DFT results

| Formula | Space group | Theory | Result |
|---|---|---|---|
| Cd4Be3Si3O12Se | P-43n | DFT-r2SCAN | strongest infrared line 915 cm-1; strongest infrared line's intensity 4481 km/mol; total infrared intensity 16090 km/mol; highest polar longitudinal frequency 1011 cm-1 |
| C15H11NO2 | P21, no. 4 | r²SCAN+rVV10 shifted to the HSE06 gap | refractive index at 589 nm (perpendicular to the ab plane) 1.83; refractive index at 589 nm (along b) 1.90; refractive index at 589 nm (along a) 1.99 |
| LaRuH5 | Immm | r²SCAN shifted to the HSE06 gap | refractive index at 589 nm (along a) 2.81; refractive index at 589 nm (along b) 3.15; refractive index at 589 nm (along c) 2.82 |
| P-3m1 SrMg2Sb2(10-11) on P63mc BeO(11-20) | - | r²SCAN+rVV10 with HSE06 band edges | valence offset (film less substrate) 5.22 eV; conduction offset (film less substrate) -3.08 eV |